- MgZnSnSe4 in I-4: DFT-r2SCAN (remark: signs depend on the cell's orientation) frequency-doubling coefficient d14 39.5 pm/V, frequency-doubling coefficient d31 -7.00 pm/V
- TeF4 in P212121: DFT-r2SCAN (remark: signs depend on the cell's orientation) frequency-doubling coefficient d14 -0.71 pm/V
- ordered AgAlTe0.5Se1.5 in C2: DFT-r2SCAN (remark: signs depend on the cell's orientation) frequency-doubling coefficient d23 -16.8 pm/V, frequency-doubling coefficient d14 -11.7 pm/V, frequency-doubling coefficient d22 -7.09 pm/V, frequency-doubling coefficient d16 6.92 pm/V
- ZnGeAsP in I212121: DFT-r2SCAN (remark: signs depend on the cell's orientation) frequency-doubling coefficient d14 130 pm/V
- irarsite (IrAsS) in P213: DFT-r2SCAN (remark: signs depend on the cell's orientation) frequency-doubling coefficient d14 -2.95 pm/V
- ZnInAlSe4 in I-4: DFT-r2SCAN (remark: signs depend on the cell's orientation) frequency-doubling coefficient d14 27.2 pm/V, frequency-doubling coefficient d31 -4.63 pm/V
- ordered Hf0.5Ti0.5O2 in P1: DFT-r2SCAN (remark: signs depend on the cell's orientation) frequency-doubling coefficient d22 -3.83 pm/V, frequency-doubling coefficient d23 -1.37 pm/V, frequency-doubling coefficient d11 -1.08 pm/V, frequency-doubling coefficient d13 -0.66 pm/V, frequency-doubling coefficient d33 0.48 pm/V, frequency-doubling coefficient d12 0.46 pm/V